Simulation summary

Q: What does r²SCAN with HSE06 band edges give for an Al atom occupying a Mg lattice site in wolframite-type magnesium tungstate in No. 13 (remark: further charges may be stable)?
A: The luminescence band width at 300 K for capture of a hole by the defect with charge 0 is 0.67 eV.

Task: estimate the r²SCAN+SOC result for n-type carriers in ordered Sr0.5Ca1.5Ge in No. 26 (remark: The undoped crystal's own electrons and holes change the coefficient by 10 μV/K or more up to 10¹⁸ per cm³ at 900 K, and the second set's often at heavier doping and lower temperature too. Those values hang on the gap, and on giving electrons and holes the same relaxation time. r2SCAN usually makes a gap too narrow. HSE06 gives these bands a gap of 0.81 eV).
Answer: S (300 K, doping 1e+18 cm⁻³) -364 uV/K, S (300 K, doping 1e+19 cm⁻³) -178 uV/K, S (300 K, doping 1e+20 cm⁻³) -60 uV/K and S (300 K, doping 1e+21 cm⁻³) -43 uV/K

Q: What does DFT (r2SCAN) give for the (001) face of barium hexahydroxocuprate(II) in No. 14 (terminated by a half-occupied layer of H, with O beneath, from the bulk band edges)?
A: The E_vac − E_VBM is 4.02 eV.

Q: What does r²SCAN+rVV10 give for glassy SiYOx (Si:Y = 90:10) (remark: a learned potential made the glass; the cells have voids)?
A: The phonon heat capacity C_v(500 K) in the harmonic approximation is 0.892 kJ/(kg K) and the phonon heat capacity C_v(600 K) in the harmonic approximation is 0.949 kJ/(kg K).